r2SCAN with HSE06 band edges predicts that Al vacancy in Al4CO4 (space group Cmc21) (site 8b at 0.23 0.34 0.79) (remark: further charges may be stable) has a transition level above valence band (+3/+2) of 0.72 eV, a transition level below conduction band (+3/+2) of 4.46 eV, a transition level above valence band (+2/+1) of 1.17 eV, a transition level below conduction band (+2/+1) of 4.02 eV, a transition level above valence band (+1/-1) of 2.23 eV and a transition level below conduction band (+1/-1) of 2.96 eV. HSE06 hybrid DFT predicts that V vacancy in CuMgVO4 (space group Cmcm) (remark: further charges may be stable) has a transition level above valence band (-1/-2) of 1.06 eV, a transition level below conduction band (-1/-2) of 1.58 eV, a transition level above valence band (-2/-3) of 2.19 eV, a transition level below conduction band (-2/-3) of 0.45 eV, a transition level above valence band (-3/-4) of 2.59 eV and a transition level below conduction band (-3/-4) of 0.05 eV. HSE06 hybrid DFT gives a vacancy on the lanthanum sublattice in TlLaGeSe₄ (space group #61) a transition level above valence band (-1/-3) of 1.02 eV and a transition level below conduction band (-1/-3) of 0.97 eV. r2SCAN+rVV10 with HSE06 band edges gives iron replacing cadmium in Cd₄Se₃S (space group #31) (site 2a at 0 0.83 0.48) a transition level above valence band (+1/0) of 0.91 eV and a transition level below conduction band (+1/0) of 0.81 eV. HSE06 hybrid DFT predicts that fluorine replacing tellurium in Cs₂Te₂ (space group #55) has a transition level above valence band (+1/0) of 0.50 eV, a transition level below conduction band (+1/0) of 1.33 eV, a transition level above valence band (0/-1) of 0.55 eV and a transition level below conduction band (0/-1) of 1.28 eV. DD-RSH-CAM predicts that interstitial H in cubic SrTiO3 (space group Pm-3m) (remark: The perfect crystal gains by a distortion that a defect or a carrier set off in another calculation, so it is probably unstable at 0 K, and these numbers are for the undistorted form) has a transition level above valence band (+1/0) of 3.80 eV. r2SCAN with HSE06 band edges predicts that B on Si's site in beta-Si3N4 (space group P63/m) has a transition level above valence band (0/-1) of 1.03 eV and a transition level below conduction band (0/-1) of 4.74 eV. r2SCAN+rVV10 with HSE06 band edges predicts that a nitrogen self-interstitial in alpha-titanium nitride bromide (remark: further charges may be stable) has a transition level above valence band (+3/-1) of 1.08 eV and a transition level below conduction band (+3/-1) of 0.52 eV. DD-RSH-CAM gives Si on Ga's site in La3Ga5SnO14 (space group P321) (site 2d at 1/3 2/3 0.47) (remark: By its imaginary polar vibration the perfect crystal would distort at 0 K, and these numbers are for the undistorted form) a transition level above valence band (+1/0) of 6.63 eV and a transition level below conduction band (+1/0) of 0.00 eV. r2SCAN+rVV10 with HSE06 band edges predicts that terbium replacing strontium in antiperovskite Sr₃BiN (remark: 4f levels left out) has a transition level above valence band (+1/0) of 0.92 eV and a transition level below conduction band (+1/0) of 0.01 eV. r2SCAN meta-GGA gives a gallium–cadmium defect pair (Gaᵢ–Cd_Ga) in wurtzite gallium nitride (space group #186) a transition level above valence band (+2/0) of 2.15 eV. r2SCAN with HSE06 band edges gives interstitial O in BaSi(PO4)2 (space group C2/m) (remark: further charges may be stable) a transition level above valence band (+1/0) of 1.29 eV, a transition level below conduction band (+1/0) of 6.11 eV, a transition level above valence band (0/-2) of 3.34 eV and a transition level below conduction band (0/-2) of 4.05 eV.